First-principles data

C5H10N2O2 [P21/c, #14] was studied in r2SCAN+rVV10, where its bulk over shear modulus equals 2.49, its longitudinal sound speed equals 4.19 km/s, its transverse sound speed equals 2.14 km/s, its mean sound speed equals 2.40 km/s, its Debye temperature equals 350 K and its minimum lattice thermal conductivity equals 1.1 W/(m K).